DFT results

r2SCAN run on tetragonal GaCuNi2 (No. 119) finished: enthalpy of formation = -0.19 eV atom⁻¹